DFT results

crystal  space group  method  result
barium titanium telluride (BaTiTe<sub>3</sub>)  P6<sub>3</sub>/mmc, no. 194  r2SCAN+rVV10  unscreened Drude plasma energy 2.00 eV; unscreened plasma energy (minimum over polarisation directions) 1.62 eV; lowest plasmon energy 14.12 eV; solar absorptance of an opaque sample 64 %; fraction of daylight transmitted by a 10-nm-thick film 48 %; width of the hyperbolic region 0.00 eV
palladium copper silicide (Pd<sub>6</sub>Cu<sub>5</sub>Si)  Cmmm, no. 65  DFT (r2SCAN)  unscreened Drude plasma energy 4.53 eV; unscreened plasma energy (minimum over polarisation directions) 4.32 eV; LSPR quality factor −ε′/ε″ (λ = 633 nm) 0.53; solar absorptance of an opaque sample 36 %; fraction of daylight transmitted by a 10-nm-thick film 28 %; width of the hyperbolic region 0.00 eV
zirconium copper phosphide (Zr<sub>4</sub>Cu<sub>3</sub>P<sub>8</sub>)  P-4m2, no. 115  DFT (r2SCAN)  unscreened Drude plasma energy 4.51 eV; unscreened plasma energy (minimum over polarisation directions) 1.81 eV; lowest plasmon energy 19.15 eV; solar absorptance of an opaque sample 45 %; fraction of daylight transmitted by a 10-nm-thick film 22 %; width of the hyperbolic region 0.00 eV
Mg<sub>3</sub>Au<sub>3</sub>Zn<sub>2</sub> intermetallic  Immm, no. 71  DFT (r2SCAN)  unscreened Drude plasma energy 7.91 eV; unscreened plasma energy (minimum over polarisation directions) 7.73 eV; lowest plasmon energy 9.49 eV; LSPR quality factor −ε′/ε″ (λ = 633 nm) 1.5; solar absorptance of an opaque sample 16 %; fraction of daylight transmitted by a 10-nm-thick film 22 %